Calculated properties

Calculations on Ni2BaP2 (I4/mmm) with DFT-PBE yield a volume of 18.6 Å³/atom.
Calculations on Sc3CoC4H (Immm) with DFT-r2SCAN yield a volume of 9.9 Å³/atom.